Y3Rh7Cu2 (R-3m)
functional: DFT-r2SCAN
interband ε2 at 3 eV: 15
interband ε2 at 5 eV: 5.9

Ba2CoIrGa6 (R-3m)
functional: DFT-r2SCAN
interband ε2 at 3 eV: 18
interband ε2 at 5 eV: 6.4

La2Ru (P42/mnm)
functional: DFT-r2SCAN
interband ε2 at 0.5 eV: 31
interband ε2 at 0.75 eV: 43
interband ε2 at 1 eV: 35
interband ε2 at 1.25 eV: 42
interband ε2 at 1.5 eV: 35
interband ε2 at 2 eV: 21

Zr5ZnBi3 (P63/mcm)
functional: DFT-r2SCAN
interband ε2 at 3 eV: 14
interband ε2 at 5 eV: 14

Mg6Cu2Al (Immm)
functional: DFT-r2SCAN
interband ε2 at 3 eV: 4.9
interband ε2 at 5 eV: 1.8

titanium (Ti) (Cmcm)
functional: DFT-r2SCAN
interband ε2 at 0.5 eV: 53
interband ε2 at 0.75 eV: 40
interband ε2 at 1 eV: 37
interband ε2 at 1.25 eV: 33
interband ε2 at 1.5 eV: 33
interband ε2 at 2 eV: 27

La2ScPd4Ga3 (P-4m2)
functional: DFT-r2SCAN
interband ε2 at 0.5 eV: 92
interband ε2 at 0.75 eV: 48
interband ε2 at 1 eV: 36
interband ε2 at 1.25 eV: 29
interband ε2 at 1.5 eV: 20
interband ε2 at 2 eV: 14

Ca4Pt2Ag (R-3m)
functional: DFT-r2SCAN
interband ε2 at 0.5 eV: 38
interband ε2 at 0.75 eV: 43
interband ε2 at 1 eV: 39
interband ε2 at 1.25 eV: 23
interband ε2 at 1.5 eV: 16
interband ε2 at 2 eV: 16

MnCoP (Pnma)
functional: DFT-r2SCAN
interband ε2 at 0.5 eV: 28
interband ε2 at 0.75 eV: 31
interband ε2 at 1 eV: 32
interband ε2 at 1.25 eV: 36
interband ε2 at 1.5 eV: 31
interband ε2 at 2 eV: 22

Ta2Nb5Pd2 (P-1)
functional: DFT-r2SCAN
interband ε2 at 0.5 eV: 147
interband ε2 at 0.75 eV: 92
interband ε2 at 1 eV: 62
interband ε2 at 1.25 eV: 47
interband ε2 at 1.5 eV: 37
interband ε2 at 2 eV: 25

Y3MgPt12 (P4/mmm)
functional: DFT-r2SCAN
interband ε2 at 0.5 eV: 65
interband ε2 at 0.75 eV: 28
interband ε2 at 1 eV: 24
interband ε2 at 1.25 eV: 25
interband ε2 at 1.5 eV: 18
interband ε2 at 2 eV: 22

Er2Pd2Pb (P4/mbm)
functional: DFT-r2SCAN
interband ε2 at 0.5 eV: 48
interband ε2 at 0.75 eV: 44
interband ε2 at 1 eV: 42
interband ε2 at 1.25 eV: 25
interband ε2 at 1.5 eV: 18
interband ε2 at 2 eV: 18

AgGa4Al3 (C2/m)
functional: DFT-r2SCAN
interband ε2 at 0.5 eV: 184
interband ε2 at 0.75 eV: 120
interband ε2 at 1 eV: 72
interband ε2 at 1.25 eV: 50
interband ε2 at 1.5 eV: 42
interband ε2 at 2 eV: 25

RuIr5 (Cmmm)
functional: DFT-r2SCAN
interband ε2 at 0.5 eV: 83
interband ε2 at 0.75 eV: 58
interband ε2 at 1 eV: 49
interband ε2 at 1.25 eV: 41
interband ε2 at 1.5 eV: 38
interband ε2 at 2 eV: 37

La2Pt3Zn2 (Cmcm)
functional: DFT-r2SCAN
interband ε2 at 3 eV: 15
interband ε2 at 5 eV: 6.8

LaAgAl6 (P4/mmm)
functional: DFT-r2SCAN
interband ε2 at 3 eV: 22
interband ε2 at 5 eV: 5.0

La5Zr3N8 (R-3m)
functional: DFT-r2SCAN
interband ε2 at 0.5 eV: 16
interband ε2 at 0.75 eV: 5.0
interband ε2 at 1 eV: 2.8
interband ε2 at 1.25 eV: 1.7
interband ε2 at 1.5 eV: 1.3
interband ε2 at 2 eV: 1.5

CeCoSi (P4/nmm)
functional: DFT-r2SCAN
interband ε2 at 3 eV: 11
interband ε2 at 5 eV: 8.4

Ti3Nb3Au2 (R32)
functional: DFT-r2SCAN
interband ε2 at 3 eV: 11
interband ε2 at 5 eV: 10

Nb5Ga4 (P63/mcm)
functional: DFT-r2SCAN
interband ε2 at 3 eV: 17
interband ε2 at 5 eV: 11

Ag4BiSb (F-43m)
functional: DFT-r2SCAN
interband ε2 at 0.5 eV: 51
interband ε2 at 0.75 eV: 62
interband ε2 at 1 eV: 36
interband ε2 at 1.25 eV: 27
interband ε2 at 1.5 eV: 29
interband ε2 at 2 eV: 22

Mg4PtSn3 (P4/mmm)
functional: DFT-r2SCAN
interband ε2 at 0.5 eV: 78
interband ε2 at 0.75 eV: 61
interband ε2 at 1 eV: 27
interband ε2 at 1.25 eV: 29
interband ε2 at 1.5 eV: 29
interband ε2 at 2 eV: 13

Y2Mg3In3 (Pmmm)
functional: DFT-r2SCAN
interband ε2 at 0.5 eV: 44
interband ε2 at 0.75 eV: 31
interband ε2 at 1 eV: 24
interband ε2 at 1.25 eV: 25
interband ε2 at 1.5 eV: 26
interband ε2 at 2 eV: 24

Zr2MoIr (P4/mmm)
functional: DFT-r2SCAN
interband ε2 at 3 eV: 21
interband ε2 at 5 eV: 12

Ta5CuS (F-43m)
functional: DFT-r2SCAN
interband ε2 at 3 eV: 18
interband ε2 at 5 eV: 14

MgPd2Au (Fm-3m)
functional: DFT-r2SCAN
interband ε2 at 0.5 eV: 28
interband ε2 at 0.75 eV: 47
interband ε2 at 1 eV: 37
interband ε2 at 1.25 eV: 24
interband ε2 at 1.5 eV: 26
interband ε2 at 2 eV: 13

Ca2NiCu3Ga4 (P-4m2)
functional: DFT-r2SCAN
interband ε2 at 3 eV: 5.2
interband ε2 at 5 eV: 6.1

Ti2WP2 (P4/mbm)
functional: DFT-r2SCAN
interband ε2 at 3 eV: 13
interband ε2 at 5 eV: 10

Ba2Mg4AgIn3 (P-4m2)
functional: DFT-r2SCAN
interband ε2 at 3 eV: 12
interband ε2 at 5 eV: 3.2

Pd5AuP (P4/mmm)
functional: DFT-r2SCAN
interband ε2 at 3 eV: 13
interband ε2 at 5 eV: 4.9

Zr2AgGa (Fm-3m)
functional: DFT-r2SCAN
interband ε2 at 3 eV: 12
interband ε2 at 5 eV: 7.7

Y2Mg3Cu (P63/mmc)
functional: DFT-r2SCAN
interband ε2 at 0.5 eV: 121
interband ε2 at 0.75 eV: 56
interband ε2 at 1 eV: 42
interband ε2 at 1.25 eV: 21
interband ε2 at 1.5 eV: 15
interband ε2 at 2 eV: 9.0